DFT results

[DFT-r2SCAN] F6MgSn [P4/mmm, #123], P4/mmm order with 67% unlike pairs: average volume per atom = 15.5 Å3/atom
[DFT-r2SCAN] HoTi3Sn [P4/nmm]: E_form = -0.35 eV/atom
[DFT-HSE06] CEu2N2O2 [P-3m1, #164]: computed band gap = 2.70 eV
[DFT-r2SCAN] Na3O3Sb [I-43m, #217]: highest thickness-shear piezoelectric coupling K² = 0.1 %, highest transverse thin-film piezoelectric coefficient e31,f = 0.04 C/m2, highest piezoelectric harvester figure of merit = 0.03 GPa